[r2SCAN+rVV10] Se2Sn (#166), at p = 6 GPa (remark: without LO-TO splitting): highest phonon wavenumber at q = 0 (without LO–TO splitting) = 263 cm^-1
[r²SCAN] Ag4MgSrZn2 (#166): wavelength of the reflectance dip = 460 nm, reflectance at the dip = 45 %
[r²SCAN] monoclinic B4LaO12Sc3 (#15), temp. 600 K: wavenumber below which modes carry 50% of the heat in a polycrystal with 100 nm grains = 112 cm^-1, wavenumber below which modes carry 90% of the heat in a polycrystal with 100 nm grains = 412 cm^-1
[HSE] Cs5F2H3 (#12), ε_biax = -2.4% in the (001) plane: computed VBM–CBM gap = 3.88 eV